First-principles data

When MgS in R3m is calculated with DFT-r2SCAN, the highest electromechanical coupling k² in the thickness-shear mode is 7.4 %, the maximum effective transverse piezoelectric coefficient e_31,f is 0.45 C/m2 and the (e_31,f²/ε)_max is 3.4 GPa. We ran r2SCAN+rVV10 and r2SCAN on I-WCu2S4 in I-42m and found that its highest electromechanical coupling k² in the thickness-shear mode is 0.2 %, its maximum effective transverse piezoelectric coefficient e_31,f is 0.05 C/m2 and its (e_31,f²/ε)_max is 0 GPa. When Li2ZnSiO4 in Pmn21 is calculated with DFT-r2SCAN, the highest electromechanical coupling k² in the thickness-shear mode is 8.3 %, the maximum effective transverse piezoelectric coefficient e_31,f is 0.75 C/m2 and the (e_31,f²/ε)_max is 8.8 GPa. When stannite-type SnCoCu2S4 is calculated with r2SCAN and PBEsol+U, the highest electromechanical coupling k² in the thickness-shear mode is 0.0 %, the maximum effective transverse piezoelectric coefficient e_31,f is 0.05 C/m2 and the (e_31,f²/ε)_max is 0 GPa. We ran DFT-r2SCAN on wurtzite BeSe and found that its highest electromechanical coupling k² in the thickness-shear mode is 0.8 %, its maximum effective transverse piezoelectric coefficient e_31,f is 0.21 C/m2 and its (e_31,f²/ε)_max is 0.68 GPa. When MoTeSe in R3m is calculated with r2SCAN+rVV10 and r2SCAN, the highest electromechanical coupling k² in the thickness-shear mode is 4.3 %, the maximum effective transverse piezoelectric coefficient e_31,f is 0.72 C/m2 and the (e_31,f²/ε)_max is 3.0 GPa. When LaSrAsTe in R3m is calculated with r2SCAN+rVV10 and r2SCAN, the highest electromechanical coupling k² in the thickness-shear mode is 0.4 %, the maximum effective transverse piezoelectric coefficient e_31,f is 0.18 C/m2 and the (e_31,f²/ε)_max is 0.23 GPa. When BeCd3O4 in Pmn21 is calculated with DFT-r2SCAN, the highest electromechanical coupling k² in the thickness-shear mode is 17.0 %, the maximum effective transverse piezoelectric coefficient e_31,f is 1.36 C/m2 and the (e_31,f²/ε)_max is 17.8 GPa. When GaCd2AgSe2S2 in Cm is calculated with r2SCAN+rVV10 and r2SCAN, the highest electromechanical coupling k² in the thickness-shear mode is 4.5 %, the maximum effective transverse piezoelectric coefficient e_31,f is 0.42 C/m2 and the (e_31,f²/ε)_max is 1.9 GPa.